Calculated properties

Q: What does r2SCAN+SOC give for negative charge carriers (e⁻) in cubic ordered Sn0.5Si0.5F3 (space group Fm-3m, cubic)?
A: The Seebeck coefficient S at T = 900 K and doping concentration 1e+18 cm⁻³ is -727 uV/K, the Seebeck coefficient S at T = 900 K and doping concentration 1e+19 cm⁻³ is -528 uV/K, the Seebeck coefficient S at T = 900 K and doping concentration 1e+20 cm⁻³ is -332 uV/K and the Seebeck coefficient S at T = 900 K and doping concentration 1e+21 cm⁻³ is -145 uV/K.